We ran r2SCAN+rVV10 on YZnCl5 (space group C2/c) and found that its electron mass (normal to the ab plane) is 0.69 m_e, its electron mass (along b) is 0.88 m_e and its electron mass (along a) is 4.3 m_e.
We ran DFT-r2SCAN on Ba1 K1 O4 Sb1 (space group I4mm, no. 107) and found that its electron mass (in the ab plane) is 0.48 m_e and its electron mass (along c) is 0.85 m_e.
We ran DFT-r2SCAN on ordered Ba0.5Sr1.5CaMoO6 (space group R3m, no. 160) and found that its electron mass (in the ab plane) is 1.0 m_e and its electron mass (along c) is 1.0 m_e.
When KY3Ag2Se6 (space group C2/m) is calculated with r2SCAN+rVV10, the electron mass (along b) is 0.48 m_e, the electron mass (at 6° from c) is 0.63 m_e and the electron mass (at 6° from the normal to the bc plane) is 1.6 m_e.